Q: What does r2SCAN+rVV10 give for Pb substituting for Mn in MnAl12 (Im-3) (1 in 4)?
A: The substitutional energy is 4.85 eV.

Q: What does PBEsol give for Ag_Cu (site 2 of 2) in ZnCu3 (No. 139) (1 in 24)?
A: The substitutional energy is 0.36 eV.

Q: What does r2SCAN give for P_Se in PtHf6Se2 (No. 157) (1 in 12)?
A: The substitutional energy is -0.97 eV.

Task: estimate the HSE06 result for Al_Ga in GaCu2Zr (No. 225) (1 in 8).
Answer: substitutional energy -0.17 eV